Calculations on Ru₃IrO₈ [Cmmm] with DFT-PBE yield a volume of the conventional unit cell (24 atoms) of 257.3 Å³ and a volume per atom of 10.72 Å³.
Calculations on YFe₃ [R3̄m] with DFT-PBE yield a volume of the conventional unit cell (hexagonal axes) of 544.0 Å³ and a number of formula units Z of 9.